Computed values

According to r²SCAN, Hf2NbFe5B2 [P4/mbm] has a total ms (with SOC) of 1.12 μB per formula unit. At the r²SCAN level, KLi2SnF8 [P-1] shows a total ms (with SOC) of 1.00 μB per formula unit. At the r²SCAN level, Zr4RuBi2 [I4/mcm] shows a total ms (with SOC) of 0.96 μB per formula unit. At the r2SCAN+rVV10 level, InNb4Te4Se4 [R3m] shows a total ms (with SOC) of 0.99 μB per formula unit. At the r²SCAN level, Sc7Pt3 [P63mc] shows a total ms (with SOC) of 2.50 μB per formula unit. According to r²SCAN, Ba8In2Sn [Immm] has a total ms (with SOC) of 1.48 μB per formula unit. At the r²SCAN level, La3RuSn [Pm] shows a total ms (with SOC) of 0.44 μB per formula unit. At the r2SCAN+rVV10 level, K2AgU3S8 [Cm] shows a total ms (with SOC) of 4.67 μB per formula unit. According to r²SCAN, TaNbNi14 [P4/mmm] has a total ms (with SOC) of 4.63 μB per formula unit. At the r²SCAN level, Hf3ZrNb8 [R3m] shows a total ms (with SOC) of 0.00 μB per formula unit. According to r²SCAN, Ni3Au4 [I4/mmm] has a total ms (with SOC) of 1.33 μB per formula unit. At the r²SCAN level, La3PtGe3 [C2/m] shows a total ms (with SOC) of 0.87 μB per formula unit.